First-principles data

trigonal AgTa2S4 (space group P3m1, trigonal) / r²SCAN+rVV10 / elastic tensor component C11 187 GPa / elastic tensor component C12 48.2 GPa / elastic tensor component C13 23.3 GPa / elastic tensor component C33 95.4 GPa / elastic tensor component C44 13.2 GPa / elastic tensor component C14 -0.4 GPa
monoclinic NaH2AsO4·H2O (space group P21/m, monoclinic) / r²SCAN+rVV10 / elastic tensor component C46 0.6 GPa
Ca3Ni4P4 (space group Immm) / r2SCAN / elastic tensor component C44 62.4 GPa / elastic tensor component C55 65.8 GPa / elastic tensor component C66 52.2 GPa
monoclinic Sr4PdAg (space group C2/c, monoclinic) / r2SCAN (remark: elastically unstable) / elastic tensor component C11 43.5 GPa / elastic tensor component C12 10.6 GPa / elastic tensor component C13 14.7 GPa / elastic tensor component C22 34.0 GPa / elastic tensor component C23 14.4 GPa / elastic tensor component C33 44.3 GPa
monoclinic Ba2Bi2S5 (space group C2/m, monoclinic) / r²SCAN+rVV10 / elastic tensor component C44 7.2 GPa / elastic tensor component C55 33.3 GPa / elastic tensor component C66 22.1 GPa / elastic tensor component C15 15.2 GPa / elastic tensor component C25 -1.9 GPa / elastic tensor component C35 1.4 GPa
monoclinic YBiS3 (space group P21/m, monoclinic) / r²SCAN+rVV10 / elastic tensor component C44 13.6 GPa / elastic tensor component C55 16.1 GPa / elastic tensor component C66 30.9 GPa / elastic tensor component C15 1.1 GPa / elastic tensor component C25 -0.3 GPa / elastic tensor component C35 -1.5 GPa
Ba2MgSeO6 (space group Fm-3m) / r2SCAN / elastic tensor component C11 197 GPa / elastic tensor component C12 97.2 GPa / elastic tensor component C44 110 GPa
Ba3Fe2HfO9 (space group P-3m1) / r²SCAN+U / elastic tensor component C11 285 GPa / elastic tensor component C12 89.3 GPa / elastic tensor component C13 78.9 GPa / elastic tensor component C33 297 GPa / elastic tensor component C44 81.9 GPa / elastic tensor component C14 17.0 GPa
monoclinic Ag2Cu2AsO6 (space group C2/m, monoclinic) / r2SCAN / elastic tensor component C44 7.8 GPa / elastic tensor component C55 12.1 GPa / elastic tensor component C66 62.9 GPa / elastic tensor component C15 -4.3 GPa / elastic tensor component C25 -9.3 GPa / elastic tensor component C35 -42.1 GPa
triclinic Ba2Co2As2N (space group P-1, triclinic) / r2SCAN / elastic tensor component C24 0.6 GPa / elastic tensor component C25 2.5 GPa / elastic tensor component C26 -3.6 GPa / elastic tensor component C34 5.6 GPa / elastic tensor component C35 1.0 GPa / elastic tensor component C36 2.7 GPa
orthorhombic YScS3 (space group Pnma, orthorhombic) / r2SCAN / elastic tensor component C44 22.2 GPa / elastic tensor component C55 49.7 GPa / elastic tensor component C66 48.0 GPa
monoclinic Cu4FeGe2S7 (space group C2, monoclinic) / r2SCAN / elastic tensor component C44 51.6 GPa / elastic tensor component C55 31.4 GPa / elastic tensor component C66 50.7 GPa / elastic tensor component C15 -13.3 GPa / elastic tensor component C25 -2.4 GPa / elastic tensor component C35 11.4 GPa
BaFeF5 (space group P21/c) / r²SCAN+U / elastic tensor component C44 15.0 GPa / elastic tensor component C55 38.4 GPa / elastic tensor component C66 14.0 GPa / elastic tensor component C15 -5.3 GPa / elastic tensor component C25 -6.4 GPa / elastic tensor component C35 -12.0 GPa
monoclinic C5H4BrCl2CuN (space group C2/c, monoclinic) / r²SCAN+rVV10 / elastic tensor component C44 8.3 GPa / elastic tensor component C55 5.1 GPa / elastic tensor component C66 3.9 GPa / elastic tensor component C15 -3.3 GPa / elastic tensor component C25 1.7 GPa / elastic tensor component C35 -3.4 GPa
MgMnV4O12 (space group C2) / r²SCAN+U / elastic tensor component C46 -3.8 GPa
monoclinic ZrAgZn11 (space group C2/m, monoclinic) / r2SCAN / elastic tensor component C44 81.3 GPa / elastic tensor component C55 67.5 GPa / elastic tensor component C66 66.1 GPa / elastic tensor component C15 1.6 GPa / elastic tensor component C25 -0.7 GPa / elastic tensor component C35 2.2 GPa
monoclinic LaSc3Se6 (space group P21/m, monoclinic) / r2SCAN / elastic tensor component C11 95.3 GPa / elastic tensor component C12 34.9 GPa / elastic tensor component C13 52.6 GPa / elastic tensor component C22 120 GPa / elastic tensor component C23 50.5 GPa / elastic tensor component C33 120 GPa
Zr4Al2S (space group C2/m) / r2SCAN / elastic tensor component C44 82.9 GPa / elastic tensor component C55 64.7 GPa / elastic tensor component C66 110 GPa / elastic tensor component C15 7.6 GPa / elastic tensor component C25 2.1 GPa / elastic tensor component C35 -9.9 GPa
monoclinic Sm2Te4O11 (space group C2/c, monoclinic) / r2SCAN / elastic tensor component C11 157 GPa / elastic tensor component C12 34.5 GPa / elastic tensor component C13 38.6 GPa / elastic tensor component C22 110 GPa / elastic tensor component C23 41.7 GPa / elastic tensor component C33 75.5 GPa
orthorhombic ScGeSi (space group Cmcm, orthorhombic) / r2SCAN / elastic tensor component C11 169 GPa / elastic tensor component C12 59.0 GPa / elastic tensor component C13 68.6 GPa / elastic tensor component C22 118 GPa / elastic tensor component C23 38.7 GPa / elastic tensor component C33 217 GPa
rhombohedral Co2PdSn4 (space group R-3m, rhombohedral) / r2SCAN / elastic tensor component C11 152 GPa / elastic tensor component C13 77.8 GPa / elastic tensor component C33 183 GPa / elastic tensor component C44 72.8 GPa / elastic tensor component C14 -5.0 GPa
Cu3Au4Zn2 (space group C2/m) / r2SCAN / elastic tensor component C11 190 GPa / elastic tensor component C12 136 GPa / elastic tensor component C13 114 GPa / elastic tensor component C22 185 GPa / elastic tensor component C23 135 GPa / elastic tensor component C33 197 GPa
monoclinic Pd3Te4 (space group C2/m, monoclinic) / r2SCAN / elastic tensor component C11 102 GPa / elastic tensor component C12 58.7 GPa / elastic tensor component C13 56.7 GPa / elastic tensor component C22 127 GPa / elastic tensor component C23 68.4 GPa / elastic tensor component C33 115 GPa
triclinic Tl2Te3O7 (space group P-1, triclinic) / r2SCAN / elastic tensor component C45 -2.2 GPa / elastic tensor component C46 -0.8 GPa / elastic tensor component C56 4.8 GPa